GGA-PBE run on Ag3Cs4F8 (space group I4/mmm) finished: total magnetic moment per atom = 0.0 μB/atom
r²SCAN run on TaPbSrTlO6 (space group P21) finished: total magnetic moment per atom = 0.0 μB/atom
GGA-PBEsol run on Ga7SrP (space group I4mm) finished: total magnetic moment per atom = 0.0 μB/atom
r²SCAN run on Ti2AlB2 (space group Cmmm) finished: total magnetic moment per atom = 0.0 μB/atom
r2SCAN+rVV10 run on GST (space group P3m1) finished: total magnetic moment per atom = 0.0 μB/atom
r²SCAN run on Tl2OHCl (space group P21/m) finished: total magnetic moment per atom = 0.0 μB/atom
r2SCAN+rVV10 run on BiLi5I2 (space group P63mc) finished: total magnetic moment per atom = 0.0 μB/atom
r2SCAN+U run on CoCaCs2O4 (space group Pmn21) finished: total magnetic moment per atom = 0.0 μB/atom
r²SCAN run on Ni9ZrHf2 (space group R-3m) finished: total magnetic moment per atom = 0.0 μB/atom
r²SCAN run on Al2LiKSb2 (space group P3m1) finished: total magnetic moment per atom = 0.0 μB/atom
r2SCAN+rVV10 run on BiCs2Cl5 (space group C2/m) finished: total magnetic moment per atom = 0.0 μB/atom
WC run on D022 Pd3V, lattice fixed to that of TaPd3 finished: total magnetic moment per atom = 0.2 μB/atom
r2SCAN+rVV10 run on AuRbH2 (space group I4/mcm) finished: total magnetic moment per atom = 0.0 μB/atom
r2SCAN+rVV10 run on MnSr2LiH6 (space group Fm-3m) finished: total magnetic moment per atom = 0.0 μB/atom
r2SCAN+rVV10 run on NaBeN (space group R-3m) finished: total magnetic moment per atom = 0.0 μB/atom
r2SCAN+U run on MnGdO4 (space group I41/amd) finished: total magnetic moment per atom = 0.0 μB/atom
r²SCAN run on GeO2 (space group Pa-3) finished: total magnetic moment per atom = 0.0 μB/atom
r²SCAN run on TiRbF5 (space group Pmmn) finished: total magnetic moment per atom = 0.0 μB/atom
r2SCAN+U run on MoVLiCl6 (space group P312) finished: total magnetic moment per atom = 0.7 μB/atom
r2SCANh run on Be3B14 (space group R3m) finished: total magnetic moment per atom = 0.0 μB/atom
GGA-PBEsol run on BeCuPdMg (space group P4/nmm) finished: total magnetic moment per atom = 0.0 μB/atom
r²SCAN run on CsHTe·H2O (space group P1) finished: total magnetic moment per atom = 0.0 μB/atom
HSE run on KLi2Sb (space group Pmmn) finished: total magnetic moment per atom = 0.0 μB/atom
r2SCAN+rVV10 run on LiSrF3 (space group Pm-3m) finished: total magnetic moment per atom = 0.0 μB/atom
r2SCANh run on KMgSb (space group P4/nmm) finished: total magnetic moment per atom = 0.0 μB/atom
HSE run on Si2(NH3)O4 (space group R3) finished: total magnetic moment per atom = 0.0 μB/atom
r2SCAN+U run on MnNiLi2O4 (space group Imma) finished: total magnetic moment per atom = 0.1 μB/atom
r²SCAN run on IrReV2 (space group Fm-3m) finished: total magnetic moment per atom = 0.4 μB/atom
r²SCAN run on Pa4GdN5 (space group P4/nmm) finished: total magnetic moment per atom = 0.0 μB/atom
r2SCAN+rVV10 run on InYTeSe (space group R3m) finished: total magnetic moment per atom = 0.0 μB/atom
r²SCAN run on Sn4Al2O7 (space group P-3m1) finished: total magnetic moment per atom = 0.0 μB/atom
r2SCAN+U run on manganese(III) oxide (space group R-3) finished: total magnetic moment per atom = 0.0 μB/atom